Computed values

Formula & Space group & Case & Theory & Remark & Surface energy γ [J m-2] \\
\hline
TaRe2C2 & R-3m & (01-12) surface & DFT-r2SCAN & - & 3.16 \\
Hf$_6$N$_5$ & C2/m & (021) surface & DFT-PBEsol & - & 2.34 \\
Ga7BSe20 & Cm & (001) surface & r2SCAN+rVV10 & - & 0.24 \\
Th2COTe & I-4m2 & (001) surface & DFT-r2SCAN & - & 0.69 \\
KNbTe$_2$ & P2$_1$/m & (10$\bar{1}$) surface & r2SCAN+rVV10 & - & 0.30 \\
K$_2$Ba$_3$Fe$_8$Co$_2$As$_{10}$ & C2/m & (101) surface & DFT-r2SCAN & - & 1.01 \\
CsTi$_2$SbO$_6$ & P2$_1$/m & (001) surface & DFT-r2SCAN & - & 0.04 \\
Mn$_3$B & Cmcm & (010) surface & DFT-r2SCAN & - & 1.93 \\
D019 La$_3$Al & - & (0001) surface, top layer La$_3$Al, then La$_3$Al & DFT-r2SCAN & - & 0.84 \\
CuFe$_2$GaTe$_4$ & I$\bar{4}$2m & (101) surface & r2SCAN+rVV10 & may be polar & 0.60 \\
CaAgO$_2$ & Cmme & (110) surface, top layer a half layer of CaAg, then 2 O & DFT-r2SCAN & - & 1.32 \\
MgCdHfS4 & Imma & (001) surface & r2SCAN+rVV10 & - & 0.78 \\
FeCoAl2 & P4/mmm & (110) surface & DFT-r2SCAN & - & 2.24 \\
V$_8$Au & I4/mmm & (110) surface, 6.3 Å slab & rev-vdW-DF2 & doubtful: it includes the strain energy of another functional's geometry & 3.26 \\
Sr6AlZr2Ge2TaO18 & I4/m & (110) surface & DFT-r2SCAN & - & 1.32 \\
AlB2P2As & I-4m2 & (100) surface, 3.4 Å film & HSE12 & doubtful: it includes the strain energy of another functional's geometry & 0.80 \\